Simulation summary

When the titanium ruthenium antimonide Ti5Ru7Sb3 in R3m, rhombohedral is calculated with r²SCAN (remark: the magnetic order is undecided), the net magnetic moment is 0.39 μB/formula unit.
When the calcium gold antimonide CaAuSb in P6_3/mmc, hexagonal is calculated with GGA-PBE, the total spin moment is 0.00 μB per formula unit.
When Co4Pt5Zn intermetallic in P4/mmm, tetragonal is calculated with GGA-PBEsol (remark: another spin order may be lower), the total magnetic moment is 9.15 μB/formula unit.
We ran r2SCAN+rVV10 on TmAgTe2 in P3m1 (remark: 4f moments left out) and found that its total spin moment is 0.00 μB per formula unit.
When the thallium indium gallium selenide TlIn2GaSe4 in I222, orthorhombic is calculated with r2SCAN+rVV10, the total magnetic moment per formula unit is 0.00 μB.
We ran r²SCAN on Ti8Mo2Ir intermetallic in C2/m, monoclinic and found that its total magnetic moment is 0.00 μB per formula unit.
We ran PBE+U on the strontium chromium tin oxide SrCr2SnO6 in Amm2, orthorhombic (remark: another spin order may be lower) and found that its total magnetic moment is 5.54 μB/formula unit.
We ran r²SCAN on Pt3SeSBr2 in Imm2 and found that its total magnetic moment per formula unit is 0.00 μB.
We ran r²SCAN on the copper aluminum titanium sulfide Cu5Al9TiS20 in R-3m, rhombohedral and found that its net magnetic moment is 0.00 μB per formula unit.
When orthorhombic Bi2Se3 is calculated with r2SCAN+D3, the magnetic moment is 0.00 μB per formula unit.
We ran HSE06+D3 on CaSnI4 in Pmm2 and found that its magnetic moment is 0.00 μB per formula unit.
When Co2GeSi in Pmn2_1, orthorhombic is calculated with MS2 (remark: another spin order may be lower), the total spin moment is 0.98 μB per formula unit.
When Ti3Mg2 intermetallic in R-3m, rhombohedral is calculated with PBEsol+SOC (remark: another spin order may be lower), the magnetic moment is 2.11 μB per formula unit.
We ran r²SCAN on ReOs3 intermetallic in P6_3/mmc, hexagonal and found that its total spin moment is 0.00 μB/formula unit.
We ran r²SCAN on B6AsP5 in C2, monoclinic and found that its magnetic moment is 0.00 μB per formula unit.
When ZrCr2Al20 in Fd-3m is calculated with r²SCAN, the total spin moment is 3.19 μB per formula unit.
We ran HSE06+D3 on 4H-SnSe2 and found that its magnetic moment per formula unit is 0.00 μB.
We ran r²SCAN on the gadolinium cadmium selenide Gd2CdSe4 in Fd-3m, cubic and found that its net magnetic moment is 0.00 μB per formula unit.
We ran r²SCAN on Y2Ga3 intermetallic in Cmcm, orthorhombic and found that its total magnetic moment per formula unit is 0.2 μB.
When Mn3Ni5 intermetallic in Cmmm, orthorhombic is calculated with r²SCAN, the total spin moment is 5.90 μB per formula unit.
When VSn3Se5Te3 in P3m1, trigonal is calculated with optB88-vdW (remark: another spin order may be lower), the total magnetic moment per formula unit is 1.38 μB.
When the scandium titanium beryllium germanide ScTiBe2Ge2 in P-3m1, trigonal is calculated with r²SCAN, the total spin moment is 0.00 μB/formula unit.
When the cesium platinum germanide Cs2Pt2Ge in Immm, orthorhombic is calculated with GGA-PBE, the magnetic moment per formula unit is 0.00 μB.
When the titanium iron lead oxide TiFePb2O6 in Fm-3m, cubic is calculated with LDA (remark: another spin order may be lower), the total spin moment is 2.10 μB per formula unit.